Simulation summary

According to SevenNet-l3i5+D3(BJ) (machine-learned potential), rhombohedral Rh4SbAs3Se4 (R3) has a shear modulus (VRH average) of 45.20 GPa, a Young's modulus (Voigt–Reuss–Hill average) of 122.4 GPa, a highest zone-center phonon frequency of the computed cell of 240.8 cm^-1, a mixing energy relative to RhSbSe and RhAsSe in the P213 structure of 11.12 meV/atom, a Hill-averaged Poisson ratio of 0.354 and a polycrystalline longitudinal elastic wave velocity vl of 4.926 km/s. According to r2SCAN+rVV10, tetragonal Sr8P5H (I-4) has a heat of formation of -1.21 eV/atom. At the r²SCAN level, tetragonal LaCu6Ge2 (P4/mmm) (remark: metallic, and in good metals electrons carry most of the heat) shows a Pugh's ductility index (B/G) of 2.20, a vl of 4.75 km/s, a speed of sound (transverse waves) of 2.53 km/s, a Debye-averaged speed of sound of 2.82 km/s, a Debye temperature (ΘD) of 339 K and a minimum lattice thermal conductivity of 0.89 W/(m·K). According to r2SCAN with HSE06 band edges, the Cl(O) defect in inverse spinel Zn2SnO4 (Imma) (Wyckoff position 8h (0, 0.02, 0.23), at the chemical potential limit most favourable to the defect) has a formation energy in the +1 charge state with the Fermi level at the valence band maximum of -1.13 eV and a formation energy in the 0 charge state with the Fermi level at the valence band maximum of 1.66 eV. According to GGA-PBEsol, the S(N) defect in orthorhombic Ga5NPAs3 (Imm2) (1 of 5 replaced) has a computed E_LUMO − E_HOMO of 0.000 eV. According to r2SCAN+rVV10, rhombohedral BaZr4Se8 (R-3m) has a plasma energy ħω_p of 2.68 eV, a Fermi velocity vF (rms) of 4.74 ×10⁵ m/s, a resistivity–mean free path product (ρλ) of 33.3 ×10⁻¹⁶ Ω m², a minimum plasma frequency of 0.71 eV, a largest principal value of ωp of 3.25 eV and a ρλ along the most favorable axis of 22.8 ×10⁻¹⁶ Ω m². At the HSE06 + SOC level, n-type conduction in orthorhombic Na2S·5H2O (Cmcm) shows a Seebeck coefficient α for a doping density of 1e+18/cm³ at 600 K of -474 uV/K, a Seebeck coefficient α for a doping density of 1e+19/cm³ at 600 K of -279 uV/K and a Seebeck coefficient α for a doping density of 1e+20/cm³ at 600 K of -110 uV/K. At the r2SCAN+rVV10 level, I4/mmm In(001) on a Fm-3m MgO(100) substrate shows a minimum distance across the interface d_min of 2.89 Å and a dipole-induced potential shift at the interface of 0.719 eV. At the r²SCAN level, rhombohedral MgSi(BO3)2 (R-3) shows a heat of formation of -2.78 eV/atom. At the r²SCAN level, monoclinic Li4BiRhO6 (C2) shows an average on-site IFC (Li) of 43 N/m, an average on-site IFC (Bi) of 436 N/m, an average on-site IFC (Rh) of 573 N/m and an average on-site IFC (O) of 171 N/m. At the r²SCAN level, tetragonal Pt6AuGa (P4/mmm) (remark: metallic, and in good metals electrons carry most of the heat) shows a Pugh's ductility index (B/G) of 5.58, a vl of 3.90 km/s, a speed of sound (transverse waves) of 1.49 km/s, a Debye-averaged speed of sound of 1.68 km/s, a Debye temperature (ΘD) of 202 K and a minimum lattice thermal conductivity of 0.62 W/(m·K). At the HSE level, tetragonal Sr2GaO4 (I4/mmm) shows a lowest optical phonon frequency at Γ (imaginary shown as negative) of 106.3 cm^-1. At the r²SCAN level, the (100) surface of Y5PtS4 (I4/mmm) (5.9 Å film) shows a surface formation energy of 1.22 J m-2. According to GFN1-xTB (tight binding), rhombohedral Al4As3Sb (R3m) (under uniaxial strain of -1% in the [0001] direction) has a cell volume per atom of 22.5 Å³ per atom. According to r²SCAN, hexagonal Ba5In2Al3Sn (P-6m2) has an ε2^inter(3 eV) of 16 and an ε2^inter(5 eV) of 4.1. Experiment gives AlH3 (R-3c) a formation enthalpy of -12 kJ/mol (298 K, calorimetry). According to revPBE, rhombohedral AlH3 (R-3c) has a heat of formation of 0.06 eV/atom. At the r²SCAN level, monoclinic Co7Ga3 (C2/m) shows a plasma energy ħω_p of 5.40 eV, a Fermi velocity vF (rms) of 5.21 ×10⁵ m/s, a resistivity–mean free path product (ρλ) of 11.8 ×10⁻¹⁶ Ω m², a minimum plasma frequency of 4.98 eV, a largest principal value of ωp of 5.77 eV and a ρλ along the most favorable axis of 9.17 ×10⁻¹⁶ Ω m². At the r2SCAN + SOC level, electrons in Sb2TeSe2 (R-3m) (remark: The undoped crystal's own electrons and holes change the coefficient by 10 μV/K or more up to 10¹⁸ per cm³ at 600 K and up to 10¹⁹ at 900 K, and the second set's often at heavier doping and lower temperature too. Those values hang on the gap, and on giving electrons and holes the same relaxation time. r2SCAN usually makes a gap too narrow. HSE06 gives these bands a gap of 0.50 eV) shows a peak τ-scaled power factor σS²/τ at 300 K under the constraint abs(S) ≥ 100 μV K⁻¹ of 9.7 ×10¹⁰ W/(m K² s). In the lab, AgF (Fm-3m) shows a band gap of 2.8 eV. At the HSE level, rock-salt AgF (Fm-3m) shows a computed energy gap of 1.30 eV. At the HSE level, K migration by the interstitial mechanism in Al2O3 (corundum, charge +1) (remark: this method missed its lab check) shows a migration energy within the (0 0 1) plane of 2.81 eV. According to r²SCAN, tetragonal Sc3NiRh2 (P4/mmm) has a real part ε1 of the complex permittivity for 633 nm light of -4.6 and an imaginary permittivity ε″ at 633 nm of 9.4. At the r²SCAN level, monoclinic Ca3Ga2P4 (C2/c) (absolute temperature 600 K) shows a lattice thermal conductivity κL in the a direction of 1.1 W/(m·K), a b-direction phonon thermal conductivity kph of 1.2 W/(m·K) and a lattice thermal conductivity along the c axis of 1.0 W/(m·K). According to r2SCAN+rVV10, monoclinic CdZnIn4Se4S4 (Pm) has a computed energy gap of 1.19 eV. At the r²SCAN level, PtCuAu2 (R3m) shows an ε2^inter(0.5 eV) of 73, an ε2^inter(0.75 eV) of 48, an ε2^inter(1 eV) of 24, an ε2^inter(1.25 eV) of 20, an ε2^inter(1.5 eV) of 16 and an ε2^inter(2 eV) of 13. At the r²SCAN level, trigonal SrCaPt2Ga2 (P-3m1) shows a cell volume per atom of 22.4 Å³ per atom. In the lab, ZnSnP2 (I-42d) shows a formation enthalpy of -86.6 kJ/mol. At the GGA-PBEsol level, trigonal ZnSnP2 (P-3m1) shows a heat of formation of -0.10 eV/atom. At the r²SCAN level, BaAg9In2 (R-3m) shows an unsigned quadrupole coupling constant (QCC) of In of 56.8 MHz and a highest-frequency In NQR line of 9.46 MHz. At the r²SCAN level, tetragonal Rh5Zn4Ga (P4/mmm) shows an ε2^inter(3 eV) of 12 and an ε2^inter(5 eV) of 4.4. At the HSE level, Sr2AuAs (Fm-3m) (on the lattice of Ba2AuAs) shows a lowest optical phonon frequency at Γ (imaginary shown as negative) of 43.54 cm^-1. According to r²SCAN, Y2Ti2Ge2N (I4/mmm) has a principal component of the electric field gradient at the yttrium site of -2.66 ×10²¹ V/m², an EFG asymmetry parameter η at the Y site of 0.00, a principal component of the electric field gradient at the titanium site of -8.59 ×10²¹ V/m², an EFG asymmetry parameter η at the Ti site of 0.25, an unsigned quadrupole coupling constant (QCC) of Ti of 51.3 MHz and a highest-frequency Ti NQR line of 10.9 MHz. According to r2SCAN with HSE06's shift, Ge13Te52S35 glass (at.%) (remark: a learned potential made the glass; this method failed a lab check: Tauc gap, between like materials) has a computed Tauc gap of 0.963 eV. According to HSE, a random alloy of Ni0.75Mg0.25Ta2O6 (P42/mnm) has a computed energy gap of 4.42 eV.